Calculations on TlV3O8 in Pc (wavelength: 1064) with at 1064 nm, r2SCAN carried to HSE06's gap by Miller's rule yield an effective NLO coefficient at 1064 nm for optimised phase-matching angles of 6.71 pm/V, a phase-matched figure of merit d_eff²/n³ at 1064 nm of 5.67 pm²/V², a powder SHG coefficient at 1064 nm of 8.14 pm/V and a d_max at 1064 nm for E(2ω) ∥ E(ω) of 10.73 pm/V.